First-principles data

Formula, Symmetry, Theory, Result
BiAcOSe2, P4/nmm, r2SCAN with spin–orbit coupling, valence spin splitting 0.00 meV; valence spin splitting coefficient α 0.00 eV Å; conduction spin splitting 0.00 meV; conduction spin splitting coefficient α 0.00 eV Å
K2RbBN2, I4/mmm, r2SCAN with spin–orbit coupling, valence spin splitting 0.00 meV; valence spin splitting coefficient α 0.00 eV Å; conduction spin splitting 0.00 meV; conduction spin splitting coefficient α 0.00 eV Å
K5NbO4Cl2, Amm2, r2SCAN with spin–orbit coupling, valence spin splitting 0.00 meV; conduction spin splitting 0.00 meV
KH3PO3F, P2_1/c, r2SCAN with spin–orbit coupling, valence spin splitting 0.00 meV; valence spin splitting coefficient α 0.00 eV Å; conduction spin splitting 0.00 meV; conduction spin splitting coefficient α 0.00 eV Å
rubidium thallium arsenide Rb2TlAs, P2_1/m, r2SCAN with spin–orbit coupling, valence spin splitting 0.00 meV; valence spin splitting coefficient α 0.00 eV Å; conduction spin splitting 0.00 meV; conduction spin splitting coefficient α 0.00 eV Å
Cs4InSbCl12, P4/mmm, r2SCAN with spin–orbit coupling, valence spin splitting 0.00 meV; valence spin splitting coefficient α 0.00 eV Å; conduction spin splitting 0.00 meV; conduction spin splitting coefficient α 0.00 eV Å
lead cadmium fluoride PbCd2F8, I-42m, r2SCAN with spin–orbit coupling, valence spin splitting 13 meV; conduction spin splitting 0.00 meV
C20H22Mo2N2O8, P-1, r2SCAN with spin–orbit coupling, valence spin splitting 0.00 meV; valence spin splitting coefficient α 0.00 eV Å; conduction spin splitting 0.00 meV; conduction spin splitting coefficient α 0.00 eV Å
C7H14Ag2N4S2, P-1, r2SCAN with spin–orbit coupling, valence spin splitting 0.00 meV; valence spin splitting coefficient α 0.00 eV Å; conduction spin splitting 0.00 meV; conduction spin splitting coefficient α 0.00 eV Å
WMgSrRaO6, F-43m, r2SCAN with spin–orbit coupling, valence spin splitting 0.00 meV; conduction spin splitting 0.00 meV
LaSrON, R3m, r2SCAN with spin–orbit coupling, valence spin splitting 24 meV; valence spin splitting coefficient α 0.20 eV Å; conduction spin splitting 0.00 meV
Cu2AgPS4, Pmn2_1, r2SCAN with spin–orbit coupling, valence spin splitting 0.00 meV; conduction spin splitting 0.00 meV
strontium cerium sulfide SrCeS3, Pnma, r2SCAN with spin–orbit coupling, valence spin splitting 0.00 meV; valence spin splitting coefficient α 0.00 eV Å; conduction spin splitting 0.00 meV; conduction spin splitting coefficient α 0.00 eV Å
V2KIO8, C2/m, r2SCAN with spin–orbit coupling, valence spin splitting 0.00 meV; valence spin splitting coefficient α 0.00 eV Å; conduction spin splitting 0.00 meV; conduction spin splitting coefficient α 0.00 eV Å
rubidium barium yttrium chloride RbBaYCl6, P-31c, r2SCAN with spin–orbit coupling, valence spin splitting 0.00 meV; valence spin splitting coefficient α 0.00 eV Å; conduction spin splitting 0.00 meV; conduction spin splitting coefficient α 0.00 eV Å
TlLaIn2Cl6, R3, r2SCAN with spin–orbit coupling, valence spin splitting 0.00 meV; conduction spin splitting 160 meV